{"formula": "rhombohedral Cd2Hg2ZnS5", "sg": "R3m, rhombohedral", "xc": "r2SCAN", "ΔE_f [eV atom⁻¹]": -0.60}
{"formula": "tetragonal NbAg2Au", "sg": "I4/mmm, tetragonal", "xc": "optB88-vdW", "remark": "doubtful: it includes the strain energy of another functional's geometry", "ΔE_f [eV atom⁻¹]": 0.26}
{"formula": "cubic BeZrIrAl", "sg": "F-43m, cubic", "xc": "MACE-MPA-0 (machine-learned potential)", "ΔE_f [eV atom⁻¹]": -0.57}
{"formula": "hexagonal BaAg2Ga3", "sg": "P6/mmm, hexagonal", "xc": "HSE06", "ΔE_f [eV atom⁻¹]": -0.29}
{"formula": "monoclinic Sn2PbO6", "sg": "Cm, monoclinic", "xc": "N12", "ΔE_f [eV atom⁻¹]": -1.36}
{"formula": "rhombohedral BaF4", "sg": "R-3m, rhombohedral", "xc": "r2SCAN", "ΔE_f [eV atom⁻¹]": -2.52}
{"formula": "YSc3", "sg": "Pmmn", "xc": "r2SCAN", "ΔE_f [eV atom⁻¹]": 0.03}
{"formula": "triclinic Cu2ZnGeTeS3", "sg": "P1, triclinic", "xc": "HSE06", "ΔE_f [eV atom⁻¹]": -0.48}
{"formula": "trigonal In2AlN2Sb", "sg": "P3m1, trigonal", "xc": "PBEsol", "ΔE_f [eV atom⁻¹]": -0.17}
{"formula": "tetragonal Mg2ZrAg", "sg": "P4/mmm, tetragonal", "xc": "r2SCAN", "ΔE_f [eV atom⁻¹]": -0.07}
{"formula": "scheelite-type SrMoO4", "sg": "I41/a", "xc": "PBEsol", "ΔE_f [eV atom⁻¹]": -2.64, "measured": "formation enthalpy -2.67 eV/atom (298 K)"}
{"formula": "tetragonal NiPdCu", "sg": "I4mm, tetragonal", "xc": "r2SCAN", "ΔE_f [eV atom⁻¹]": 0.03}
{"formula": "monoclinic Li2Ag4As2TeS7", "sg": "Pm, monoclinic", "xc": "r2SCAN", "ΔE_f [eV atom⁻¹]": -0.38}
{"formula": "tetragonal CoNiPt4", "sg": "P4/mmm, tetragonal", "xc": "r2SCAN", "ΔE_f [eV atom⁻¹]": -0.14}
{"formula": "BiGeF7", "sg": "P21", "xc": "r2SCAN", "ΔE_f [eV atom⁻¹]": -2.64}
{"formula": "tetragonal Ta5Nb3", "sg": "P4/mmm, tetragonal", "xc": "r2SCAN", "ΔE_f [eV atom⁻¹]": 0.00}
{"formula": "orthorhombic RbGa3P6O20", "sg": "C222_1, orthorhombic", "xc": "r2SCAN", "ΔE_f [eV atom⁻¹]": -2.34}
{"formula": "orthorhombic HfSe5", "sg": "Pmmn, orthorhombic", "xc": "rev-vdW-DF2", "ΔE_f [eV atom⁻¹]": -0.66}
{"formula": "CaRuO4", "sg": "I41/amd", "xc": "r2SCAN", "ΔE_f [eV atom⁻¹]": -1.76}
{"formula": "orthorhombic SrSn4Se2S3", "sg": "Imm2, orthorhombic", "xc": "vdW-DF2", "ΔE_f [eV atom⁻¹]": -0.90}
{"formula": "PdSe2", "sg": "C2/c", "xc": "r2SCAN", "ΔE_f [eV atom⁻¹]": -0.32}
{"formula": "triclinic Pu2HCl8", "sg": "P-1, triclinic", "xc": "r2SCAN+U", "ΔE_f [eV atom⁻¹]": -1.89}
{"formula": "orthorhombic FeNi5", "sg": "Cmmm, orthorhombic", "xc": "PET-OMat-S (machine-learned potential)", "ΔE_f [eV atom⁻¹]": -0.06}
{"formula": "hexagonal Y2NiAs2", "sg": "P6_3/mmc, hexagonal", "xc": "r2SCAN", "ΔE_f [eV atom⁻¹]": -1.44}